Simulation summary

| Formula | Space group | Method | Result |
|---|---|---|---|
| Hf2RuN3 | Immm | hybrid DFT (HSE06) | unit cell volume (12 atoms) 132.5 Å³ |
| LuSc3N4 | P-6m2 | DFT (r2SCAN) | unit cell volume 112.7 Å³; number of formula units Z 1 |
| Ag2ZnSiS4 | P1 | DFT (r2SCAN) | unit cell volume (Z = 3) 499.2 Å³ |
| Zr2Co21B6 | Fm-3m | DFT (r2SCAN) | unit cell volume 1172 Å³; number of atoms in the cell 116; volume per atom 10.10 Å³ |
| BaV2O6 (barium metavanadate) | C2 | r2SCAN+U | unit cell volume (Z = 2) 351.5 Å³ |
| BaMgSbCl | R-3m | r2SCAN+rVV10 | unit cell volume (hexagonal axes) 772.6 Å³; number of formula units Z 6 |
| In3Al2B2N7 | I4mm | DFT (r2SCAN) | unit cell volume (Z = 2) 290.6 Å³ |
| SmCuTeSe | P21/c | DFT (PBE) | unit cell volume (16 atoms) 384.0 Å³ |
| HfTaW2C4 | C2/m | DFT (PBEsol) | unit cell volume (Z = 2) 173.6 Å³ |
| LuTi2O5Cl | Cm | DFT (r2SCAN) | unit cell volume (Z = 2) 237.1 Å³ |
| RbYTl2I6 | R3 | hybrid DFT (HSE06) | unit cell volume (hexagonal axes, Z = 3) 1498 Å³ |
| Cs2KCr2Br7 | I4/mmm | r2SCAN+U+rVV10 | unit cell volume 772.1 Å³; number of atoms in the cell 24 |